First-principles data

## tetragonal C₄CaHgN₄S₄ in I4̄
OFR2 results
conventional cell volume: 521.3 Å³
number of atoms in the cell: 28

## trigonal Al₃F₁₈KSi₂ in P3̄m1
r2SCAN results
cell volume V: 373.9 Å³
number of formula units Z: 1

## Sc3Rb2CuO6 in C2/m
r2SCAN results
volume of the unit cell (Z = 2): 342.4 Å³
volume per atom: 14.27 Å³

## Ag4Al3 in Immm
MACE-MPA-0 (machine-learned potential) results
unit cell volume: 235.3 Å³
number of atoms in the cell: 14
volume per atom: 16.81 Å³

## tetragonal AlSb in P4/mmm
MACE-MPA-0 (machine-learned potential) results
cell volume: 44.56 Å³
number of formula units Z: 1
volume per atom: 22.28 Å³

## Ba6Cr5VO24 in P21/m
r2SCAN+U results
unit cell volume (Z = 2): 1118 Å³
volume per atom: 15.53 Å³

## chalcopyrite AgAlSe₂
SCAN results
volume of the conventional unit cell: 389.7 Å³
number of formula units Z: 4

## trigonal Cl₆HfPb in P3̄1c
r2SCAN+rVV10 results
conventional cell volume: 436.0 Å³
number of atoms in the cell: 16